{"compound": "Au3VTe4", "space_group": "P-43m", "method": "r2SCAN", "lowest optical phonon at the zone centre (negative if imaginary) [cm⁻¹]": 33.31, "mean lattice thermal conductivity at 300 K [W/(m K)]": 2.044, "mean lattice thermal conductivity at 300 K with a single isotope of each element [W/(m K)]": 2.051}
{"compound": "SSc2", "space_group": "#164", "system": "uniaxial strain ∥ [1-100]: +3.6%, transverse dimensions constant", "method": "r2SCAN", "lowest optical phonon at the zone centre (negative if imaginary) [cm⁻¹]": 165.5}
{"compound": "InGa4P3As2", "space_group": "R3m", "system": "+1.5% uniaxial strain along [11-20], other dimensions held", "method": "SevenNet-0+D3(BJ) (machine-learned potential)", "lowest optical phonon at the zone centre (negative if imaginary) [cm⁻¹]": 39.11}
{"compound": "PtV4", "space_group": "#12", "method": "PBEsol", "lowest optical phonon at the zone centre (negative if imaginary) [cm⁻¹]": 103.3}
{"compound": "AcAs4K2LaLi4", "space_group": "#12", "system": "(001)-plane biaxial strain: +1%, cell clamped out of plane", "method": "r2SCAN", "lowest optical phonon at the zone centre (negative if imaginary) [cm⁻¹]": 67.51, "mean electronic relative permittivity": 7.684, "long-wavelength refractive index (mean over directions)": 2.772}
{"compound": "AgIrTi4", "space_group": "#123", "system": "at 4 GPa", "method": "r2SCAN", "lowest optical phonon at the zone centre (negative if imaginary) [cm⁻¹]": 90.59}
{"compound": "AlAs2Ga3Sb2", "space_group": "#25", "system": "(100)-plane biaxial strain: +1.6%, cell clamped out of plane", "method": "MACE-MPA-0+D3(BJ) (machine-learned potential)", "lowest optical phonon at the zone centre (negative if imaginary) [cm⁻¹]": 53.21}
{"compound": "GaMg2Si", "space_group": "#38", "method": "PBEsol", "lowest optical phonon at the zone centre (negative if imaginary) [cm⁻¹]": 122.8, "electron-phonon coupling constant λ": 0.357, "electrons' mean free path at 300 K [nm]": 14.38}
{"compound": "AgLu2Pd", "space_group": "#123", "system": "uniaxial strain ∥ [110]: +1.5%, transverse dimensions constant", "method": "MACE-MPA-0 (machine-learned potential)", "lowest optical phonon at the zone centre (negative if imaginary) [cm⁻¹]": 52.29}
{"compound": "MgHfN2", "space_group": "P3m1", "method": "r2SCAN", "lowest optical phonon at the zone centre (negative if imaginary) [cm⁻¹]": 142.5}
{"compound": "ilmenite cadmium metastannate", "system": "biaxial ε∥ = +1.2%, (10-10) plane", "method": "r2SCAN", "lowest optical phonon at the zone centre (negative if imaginary) [cm⁻¹]": 104.7, "mean electronic relative permittivity": 4.356, "long-wavelength refractive index (mean over directions)": 2.087}
{"compound": "AlCu2O2ScTe2", "space_group": "#99", "method": "PBEsol", "lowest optical phonon at the zone centre (negative if imaginary) [cm⁻¹]": 23.03}
{"compound": "AsIn4NP2", "space_group": "#25", "method": "PET-OMAD-S (machine-learned potential)", "lowest optical phonon at the zone centre (negative if imaginary) [cm⁻¹]": 45.05}
{"compound": "FeAlGe", "space_group": "P4/nmm", "method": "HSE06", "lowest optical phonon at the zone centre (negative if imaginary) [cm⁻¹]": 152.0}
{"compound": "MgCu3S2Se2", "space_group": "R3m", "method": "MACE-MPA-0 (machine-learned potential)", "lowest optical phonon at the zone centre (negative if imaginary) [cm⁻¹]": 37.95}
{"compound": "BeHg2SSe2", "space_group": "#44", "method": "PBEsol", "lowest optical phonon at the zone centre (negative if imaginary) [cm⁻¹]": 13.47}
{"compound": "Cu2Al2SeSTe2", "space_group": "C2", "system": "+3% uniaxial strain along [010], other dimensions held", "method": "r2SCAN", "lowest optical phonon at the zone centre (negative if imaginary) [cm⁻¹]": 59.14}
{"compound": "CMo2N2Zr", "space_group": "#156", "system": "using the Hf2ZrCN2 cell parameters", "method": "PET-MAD-S 1.6 (machine-learned potential)", "lowest optical phonon at the zone centre (negative if imaginary) [cm⁻¹]": -82.21}
{"compound": "Nb2O5", "space_group": "C2/m", "method": "r2SCAN", "lowest optical phonon at the zone centre (negative if imaginary) [cm⁻¹]": 86.79, "mean electronic relative permittivity": 3.977, "long-wavelength refractive index (mean over directions)": 1.994, "measured": "Nb2O5 (B, C2/c): refractive index 2.64 (at 632.8 nm)"}
{"compound": "BiNbO4", "space_group": "C2/c", "system": "+2% biaxial strain in the (001) plane, other dimensions held", "method": "MACE-MPA-0 (machine-learned potential)", "lowest optical phonon at the zone centre (negative if imaginary) [cm⁻¹]": 26.44}
{"compound": "Co2Ni5Pt5", "space_group": "#12", "method": "SevenNet-0 (machine-learned potential)", "lowest optical phonon at the zone centre (negative if imaginary) [cm⁻¹]": 75.41}
{"compound": "Cd3HgTe6Zn2", "space_group": "#8", "system": "biaxial ε∥ = +1%, (100) plane", "method": "HSE06", "lowest optical phonon at the zone centre (negative if imaginary) [cm⁻¹]": 28.19}
{"compound": "Ni6Si4Ta", "space_group": "#187", "method": "HSE06", "lowest optical phonon at the zone centre (negative if imaginary) [cm⁻¹]": 110.5}
{"compound": "AlGa3P3Sb", "space_group": "#6", "system": "using the Ga3AlSbAs3 cell parameters", "method": "PBEsol", "lowest optical phonon at the zone centre (negative if imaginary) [cm⁻¹]": 50.66}
{"compound": "CaO4Y2", "space_group": "#63", "method": "r2SCAN+D3(BJ)", "lowest optical phonon at the zone centre (negative if imaginary) [cm⁻¹]": 33.79, "mean electronic relative permittivity": 3.853, "long-wavelength refractive index (mean over directions)": 1.963}
{"compound": "LiZrPtIn", "space_group": "F-43m", "method": "MACE-MPA-0 (machine-learned potential)", "lowest optical phonon at the zone centre (negative if imaginary) [cm⁻¹]": 135.7}
{"compound": "CuCo3Pt2", "space_group": "P2/m", "method": "EAM (force field)", "lowest optical phonon at the zone centre (negative if imaginary) [cm⁻¹]": 60.48}
{"compound": "CaFe2S4", "space_group": "I4/m", "method": "SevenNet-l3i5 (machine-learned potential)", "lowest optical phonon at the zone centre (negative if imaginary) [cm⁻¹]": -77.86}
{"compound": "IrIn6", "space_group": "P4/mmm", "system": "at 3 GPa", "method": "r2SCAN", "lowest optical phonon at the zone centre (negative if imaginary) [cm⁻¹]": 27.73}
{"compound": "NiZn2", "space_group": "#164", "method": "r2SCAN", "lowest optical phonon at the zone centre (negative if imaginary) [cm⁻¹]": 94.95}
{"compound": "MAX-phase InNZr2", "system": "biaxial ε∥ = +0.75%, (0001) plane", "method": "PET-OMat-S (machine-learned potential)", "lowest optical phonon at the zone centre (negative if imaginary) [cm⁻¹]": 58.99}
{"compound": "B5N4Sb", "space_group": "#44", "method": "GFN1-xTB (tight binding)", "lowest optical phonon at the zone centre (negative if imaginary) [cm⁻¹]": -610.3}